Mo8NbW intermetallic (space group P-1); DFT (r2SCAN); volume of the conventional unit cell 158.6 Å³; number of formula units Z 1; volume per atom 15.86 Å³